First-principles data

When cubic La2ZnGa (space group Fm-3m) is calculated with r2SCAN, the cell volume per atom is 26.7 Å3/atom.
We ran r2SCAN on Ba8SrIn4N (space group I4/m) (remark: metallic, and in good metals electrons carry most of the heat) and found that its K/G is 1.85, its longitudinal elastic wave velocity (vl) is 2.61 km/s, its transverse sound velocity is 1.46 km/s, its vm is 1.63 km/s, its Debye temperature is 140 K and its κph,min is 0.26 W m⁻¹ K⁻¹.